According to r2SCAN, Nb₄ZnGaC₂ (P6̄m2) has a cell volume per atom of 14.5 Å³ per atom.
At the PBEsol level, niobium metal (Im3̄m) (-3% strain applied along the [110] axis) (remark: doubtful) shows a strain energy per atom of 3.457 meV per atom.